crystal	space group	system	method	result	experiment
YNi2RuGa4	R-3m, #166	-	r²SCAN	zz component of the Y electric-field-gradient tensor in its principal axis system 2.39 ×10²¹ V/m²; quadrupole asymmetry parameter for yttrium 0.00; zz component of the Ni electric-field-gradient tensor in its principal axis system -0.41 ×10²¹ V/m²; quadrupole asymmetry parameter for nickel 0.00; magnitude of the Ni quadrupole coupling constant 1.62 MHz; highest-frequency Ni NQR line 0.810 MHz	-
Ba8Si3GeO16	Pm, #6	-	HSE	formation enthalpy -2.95 eV atom⁻¹	-
Au2Sn3	R-3c	(10-10) surface, 8.4 Å film	r²SCAN	work function 4.23 eV	-
Ga3In2As4Sb	R3m	-	GGA-PBEsol	G_H 28.51 GPa; aggregate Young's modulus Y (VRH) 73.36 GPa; single-crystal elastic constant C11 95.97 GPa; single-crystal elastic constant C12 39.43 GPa; single-crystal elastic constant C13 32.67 GPa; single-crystal elastic constant C33 114.8 GPa	-
HgGe2S2	R-3m, #166	-	r²SCAN+SOC	E_g (r2SCAN+SOC) 0.29 eV	-
P63/mmc ZrNi3(0001) on P-3m1 La2O3(0001)	-	-	r²SCAN+rVV10	d_min (film–substrate) 2.00 Å; interfacial dipole shift 1.92 eV	-
Sc4AuZnC2	P-6m2, #187	-	r²SCAN	interband contribution to ε_2 at 3 eV 9.6; interband contribution to ε_2 at 5 eV 4.4	-
beta-CdP2	P43212	Ge on P's site, site 8b at 0.19 0.71 0.43	DD-RSH-CAM	donor level (+/0) above E_v 0.32 eV; donor level (+/0) below E_c 1.88 eV; acceptor level (0/−) above E_v 0.85 eV; acceptor level (0/−) below E_c 1.34 eV	-
Mg4Ag3 (101)	I4/mmm, #139	top layer Ag, then Ag and Ag and, on the other side, top layer Mg, then Mg, Mg and Mg	r²SCAN	average surface energy 1.07 J/m²; average isotropic surface stress (positive = tensile) 1.0 N/m	-
YPd7Bi2	I4/mmm, #139	-	r²SCAN	interband contribution to ε_2 at 3 eV 13; interband contribution to ε_2 at 5 eV 6.8	-
Na2CuP2O7	P21/c	-	HSE	calculated E_g 4.14 eV	-
LiNbO2	R3m, #160	-	r²SCAN	m_h* (Fröhlich model) 0.72 mₑ; Fröhlich effective mass for electrons 2.8 mₑ	-
YbO(OH)	P2_1/m, #11	-	r²SCAN	volume 10.5 Å³/atom	-
Kr	Fm-3m, #225	at 4.5 GPa	revTPSS	calculated E_g 8.02 eV	Kr (solid, Fm-3m) at ambient pressure: band gap = 11.61 eV
Rb3CePu3S8	R-3m, #166	-	r²SCAN+rVV10	on-site magnetic moment m_Ce 0.68 μB; on-site magnetic moment m_Pu 4.59 μB	-
Zn3Se2O	Cmc2_1, #36	-	PET-MAD-S 1.6+D3(BJ) (machine-learned potential)	speed of sound (shear waves, polycrystal) 2.433 km/s; Debye temperature derived from elastic moduli 309.8 K	-